DFT results

## Sc4Cu2O (space group I4/mmm, #139)
r²SCAN results
remark: the crystal is unstable
energy given off on taking up solid Mg: 2.00 eV per Mg atom